{"formula": "CsO6PS", "sg": "#11", "case": "temperature: 300", "xc": "r2SCAN+rVV10", "lattice thermal conductivity in its best direction at 300 K by the Boltzmann equation in r2SCAN [W/(m K)]": 5.60, "lattice thermal conductivity in its worst direction at 300 K by the Boltzmann equation in r2SCAN [W/(m K)]": 0.73, "ratio of the best direction's lattice thermal conductivity to the worst's at 300 K by the Boltzmann equation in r2SCAN": 7.72, "mean lattice thermal conductivity with one isotope of each element at 300 K by the Boltzmann equation in r2SCAN [W/(m K)]": 2.43, "mean width of the phonons, as a share of their frequency, at 300 K by the Boltzmann equation in r2SCAN [%]": 4.6, "share of the lattice thermal conductivity that is tunnelling between modes at 300 K by the Boltzmann equation in r2SCAN [%]": 13}